Compound, Symmetry, System, Method, Remark, Result, experiment
tetragonal Au₂BaSe₂, I4₁/amd, "(110) slab, terminated by half a layer of Au, with BaSe₂ beneath", r2SCAN+rVV10, -, energy of occupied surface states above the valence band maximum 0.28 eV; mean of the two principal surface stresses (tension positive) 1.0 N/m, -
SrPt2Sb2, I4/mmm, -, HSE, -, calculated E_gap with SO coupling 0.00 eV, "SrPt2Sb2 (phase not stated): band gap = 0 eV (a metal, no gap)"
monoclinic S₂TeV, P2/m, -, r2SCAN+rVV10, -, calculated density 4.51 g/cc, -
Na3BP2O8, C2/c, -, r²SCAN, -, average Bader volume of Na 8.7 Å3; average Bader volume of B 1.1 Å3; average Bader volume of P 2.9 Å3; average Bader volume of O 16.3 Å3, -
trigonal OsTi₂, P-3m1, -, r2SCAN-L, -, average volume per atom 15 Å³/atom, -
orthorhombic BeCsO₄V, Pnma, -, HSE, -, calculated bandgap 4.8 eV, -
tetragonal Ag₄Au₄Sb, I4/mmm, -, r²SCAN, -, n(Sb 5p) per atom summed over filled states 3.7; centre of gravity of the occupied Sb 5p states with respect to the Fermi energy -3.90 eV, -
monoclinic AuRbSe₂Te, C2/c, at the lattice parameters of CsAuTeSe₂, GGA-PBEsol, -, Debye temperature Θ_D from the average sound velocity 110.5 K, -
melt-quenched amorphous 29In₂O₃–51.6SnO₂–19.4WO₃ (mol%), -, -, r2SCAN+rVV10, a learned potential made the glass, isochoric specific heat capacity from harmonic phonons at 100 K 0.156 J/g·K; isochoric specific heat capacity from harmonic phonons at 150 K 0.227 J/g·K; isochoric specific heat capacity from harmonic phonons at 200 K 0.282 J/g·K; isochoric specific heat capacity from harmonic phonons at 250 K 0.322 J/g·K; isochoric specific heat capacity from harmonic phonons at 300 K 0.352 J/g·K; isochoric specific heat capacity from harmonic phonons at 400 K 0.391 J/g·K, -
K4Os2OCl10, I4/mmm, -, r2SCAN+rVV10, -, energy offset between the first and second valence bands 0.00 eV, -
rhombohedral Co₂SnTi₂, R-3m, 119Sn Mössbauer spectrum, r²SCAN, -, Sn IS vs. CaSnO₃ or SnO₂ 1.26 mm/s; Mössbauer quadrupole splitting of tin 0.24 mm/s; V_zz at the Sn nucleus -2.95 ×10²¹ V/m²; asymmetry parameter η of the Sn EFG tensor 0.00, -
aragonite-type LaBO₃(101)/cubic KCl(100) heterojunction, -, -, r2SCAN+rVV10 with HSE06 band edges, -, band offset VBM(LaBO₃) − VBM(KCl) 0.736 eV; band offset CBM(LaBO₃) − CBM(KCl) 0.876 eV, -
cubic CeF₆Rb₃, Fm-3m, -, HSE, -, size of the largest magnetic moment inside any cerium atomic sphere 0.93 μ_B, -
monoclinic H₂O₇Ti₃, C2/m, holes, HSE06 + spin-orbit coupling, "The holes are so heavy that they may hop rather than move in bands, which the calculation assumes", max. power factor/τ (T = 600 K) 7.2 ×10¹⁰ W/(m K² s); max. power factor/τ (T = 900 K) 7.3 ×10¹⁰ W/(m K² s), -
Al2GeS4, C2/m, -, r²SCAN, -, modulus of rigidity (G) 40.2 GPa; elastic modulus 101 GPa; ν 0.26; calculated density 3.15 g/cc; B 68.4 GPa; universal anisotropy index A^U 1.1, -
monoclinic Ca₃La₄O₉, Cc, -, a fit to the RPA's screening (on r2SCAN's bands), -, range-separation parameter 1.42 Å⁻¹, -
rhombohedral GaGeS, R-3m, -, HSE06 + spin-orbit coupling, -, Seebeck coefficient α at 600 K without doping -134 uV/K; Seebeck coefficient α at 900 K without doping -103 uV/K, -
tetragonal Ge₄PtS₃Te₂, I4mm, -, SevenNet-0 (machine-learned potential), -, lowest Γ-point phonon frequency excluding acoustic modes (imaginary reported as negative) -178.5 cm^-1, -
Mg24Zn7BeTe32, P-43m, -, HSEsol, -, magnetization M 0.0 μB per atom, -
tetragonal CScSnZr₂, P4/mmm, -, r²SCAN, -, imaginary dielectric function ε_2 (interband only) at 3 eV 19; imaginary dielectric function ε_2 (interband only) at 5 eV 11, -
hexagonal AsNThZn, P6₃mc, -, r²SCAN, -, lowest antisite pair formation energy 4.07 eV, -
Ba4TeSe3, Pmmm, -, r2SCAN+rVV10, -, E_form -2.3 eV atom⁻¹, -
orthorhombic HfK₅NO₃, Pbca, -, "the learned potential PET-MAD, at its own relaxed structure and not DFT's", -, "mean atomic volume of the MLFF-optimized structure 21.40 Å³/atom; E_f (MLIP energies, MLIP-relaxed geometries) -1.595 eV atom⁻¹; energy relative to competing phases from a machine-learning potential at its own optimized geometries 95 meV per atom", -
hexagonal Ag₆GaZn₆, P6/mmm, -, r²SCAN, -, V_zz at the Zn nucleus -3.30 ×10²¹ V/m²; asymmetry parameter η of the Zn EFG tensor 0.07; modulus of the zinc nuclear quadrupole coupling e²Qq/h 9.74 MHz; highest Zn NQR frequency 2.92 MHz; V_zz at the Ga nucleus 7.01 ×10²¹ V/m²; asymmetry parameter η of the Ga EFG tensor 0.00, -